Calculated properties

At the r2SCAN level, In₂₀Ge₂₁P₁₂Se₄₇ glass (at.%) (remark: a learned potential made the glass) shows an εs of 19.638.
At the r2SCAN level, amorphous In63Ga29Sn8 oxide (remark: a learned potential made the glass) shows an εs of 14.239.
At the r2SCAN level, (SiO₂)₀.₈₄(MgO)₀.₁₆ glass (remark: a learned potential made the glass) shows an εs of 4.542.
According to r2SCAN, (Al₂O₃)₀.₃₇(TiO₂)₀.₆₃ glass (remark: a learned potential made the glass) has an εs of 16.208.
According to r2SCAN, Ge₂₃As₂₈Se₃₂S₁₇ glass (at.%) (remark: a learned potential made the glass) has an εs of 10.355.
At the r2SCAN level, Al₀.₆Si₀.₄O₁.₄₅₇N₀.₁₆₂ glass (remark: a learned potential made the glass) shows an εs of 7.408.
According to r2SCAN, (SiO₂)₀.₅₅(GeO₂)₀.₃₄(CaO)₀.₁₁ glass (remark: a learned potential made the glass) has an εs of 5.521.
At the r2SCAN level, Ge₄₀Si₁₂Te₂₈Se₂₀ glass (at.%) (remark: a learned potential made the glass) shows an εs of 20.344.
According to r2SCAN, (Y₂O₃)₀.₄₄(ZrO₂)₀.₄(Al₂O₃)₀.₁₆ glass (remark: a learned potential made the glass) has an εs of 17.241.
At the r2SCAN level, (In₂O₃)₀.₄₈₁(SnO₂)₀.₅₁₉ glass (remark: a learned potential made the glass) shows an εs of 15.140.
At the r2SCAN level, melt-quenched amorphous 78HfO2-15.2Al2O3-6.7Y2O3 (mol%) (remark: a learned potential made the glass) shows an εs of 17.007.
According to r2SCAN, amorphous Si57Ge20Y13B10 oxide (remark: a learned potential made the glass) has an εs of 5.571.
According to r2SCAN, Ge₃₆As₂₉Se₃₅ glass (at.%) (remark: a learned potential made the glass) has an εs of 14.280.
At the r2SCAN level, amorphous Hf60Ba27Zr7Si6 oxide (remark: a learned potential made the glass) shows an εs of 15.719.
At the r2SCAN level, Si₀.₈₆Y₀.₁₄O₀.₃₉₇N₁.₀₂₂ glass (remark: a learned potential made the glass) shows an εs of 9.197.
At the r2SCAN level, (SiO₂)₀.₉₄₇(B₂O₃)₀.₀₅₃ glass (remark: a learned potential made the glass) shows an εs of 3.630.